First-principles data

Compound, Space group, Theory, Remark, Total spin moment [μB/formula unit]
Fe2InPb, Imm2, optB88-vdW, another spin order may be lower, 3.99
monoclinic B4C, Cm, r2SCAN+rVV10, -, 0.00